First-principles data

crystal  space group  method  calculated least direct gap [eV]  calculated band gap with spin-orbit coupling [eV]  calculated least direct gap with spin-orbit coupling [eV]
monoclinic PbCH$_5$SBr$_3$  Pm, #6  HSE06  2.46  1.23  1.24